Computed values

According to G₀W₀@r2SCAN, Ca5Sn2As6 in Pbam (start: r²SCAN) has a lowest direct r2SCAN+G0W0 bandgap of 1.09 eV and a ΔEg (direct minus fundamental, G0W0 from r²SCAN) of 0.08 eV.

According to G₀W₀@r2SCAN, monoclinic Ba8Sb4O17 in Cm has a lowest direct r2SCAN+G0W0 bandgap of 3.94 eV and a ΔEg (direct minus fundamental, G0W0 from r²SCAN) of 0.20 eV.